Simulation summary

MnCo3Si4 (R3) by r2SCAN -> μ_Mn 0.49 μB, μ_Co 0.60 μB
TiRhCuGa (F-43m) by r2SCAN -> titanium 3d density of states at the Fermi energy per eV per titanium atom 1.54, rhodium 4d density of states at the Fermi energy per eV per rhodium atom 0.48, copper 3d density of states at the Fermi energy per eV per copper atom 0.31, gallium 4s density of states at the Fermi energy per eV per gallium atom 0.032, gallium 4p density of states at the Fermi energy per eV per gallium atom 0.45
Pt3ZnB (R-3m) by r2SCAN -> Zn-site Vzz 4.77 ×10²¹ V/m², EFG asymmetry (Zn) 0.00, unsigned quadrupole coupling constant (QCC) of Zn 14.1 MHz, position of the highest-frequency peak in the zinc NQR spectrum 4.22 MHz, EFG asymmetry (B) 0.00
Zr4CuN2 (Cmcm) by r2SCAN -> bulk resistivity times mean free path along the axis where the product is largest 30.0 ×10⁻¹⁶ Ω m²
Rb2LaNdS4 (P2/m) by r²SCAN+rVV10 -> Nd–S nearest-neighbor distance 2.87 angstrom, La–S nearest-neighbor distance 2.90 angstrom, Rb–S nearest-neighbor distance 3.33 angstrom
YWN3 (P21/m), interstitial Y by r²SCAN with HSE06 band edges -> trap level Et − Ev (2+/3+) 1.75 eV, trap depth Ec − Et (2+/3+) 0.64 eV, trap level Et − Ev (+/2+) 2.07 eV, trap depth Ec − Et (+/2+) 0.31 eV, trap level Et − Ev (0/+) 2.08 eV, trap depth Ec − Et (0/+) 0.31 eV
La3Co2Cu (P21/c) by r2SCAN -> La 5d electron count per atom (filled states) 2.4, band center ε_5d − EF of occupied La states -1.92 eV, La 4f electron count per atom (filled states) 0.2, band center ε_4f − EF of occupied La states -1.44 eV, Co 3d electron count per atom (filled states) 7.9, band center ε_3d − EF of occupied Co states -1.58 eV
C18H24CuN6O6 (P-1) by r²SCAN+rVV10 -> depth of the opposite-spin VBM below the overall VBM 0.36 eV, opposite-spin conduction band edge above the CBM 1.65 eV